First-principles data

r2SCAN gives HfRuTe [F-43m, no. 216] (at 300 K) a wavenumber below which modes carry 50% of the heat in a polycrystal with 100 nm grains of 95 cm⁻¹ and a wavenumber below which modes carry 90% of the heat in a polycrystal with 100 nm grains of 156 cm⁻¹.
r2SCAN gives BiGa<sub>2</sub>Al(BO<sub>3</sub>)<sub>4</sub> [C2, no. 5] (at 300 K) a wavenumber below which modes carry 50% of the heat in a polycrystal with 100 nm grains of 102 cm⁻¹ and a wavenumber below which modes carry 90% of the heat in a polycrystal with 100 nm grains of 250 cm⁻¹.
r2SCAN predicts that AgPdO(PO<sub>4</sub>) [P-1, no. 2] (at 300 K) has a wavenumber below which modes carry 50% of the heat in a polycrystal with 100 nm grains of 78 cm⁻¹ and a wavenumber below which modes carry 90% of the heat in a polycrystal with 100 nm grains of 380 cm⁻¹.
r2SCAN predicts that La<sub>2</sub>Zr<sub>2</sub>O<sub>5</sub>S<sub>2</sub> [I4/mmm, no. 139] (at 300 K) has a wavenumber below which modes carry 50% of the heat in a polycrystal with 100 nm grains of 81 cm⁻¹ and a wavenumber below which modes carry 90% of the heat in a polycrystal with 100 nm grains of 297 cm⁻¹.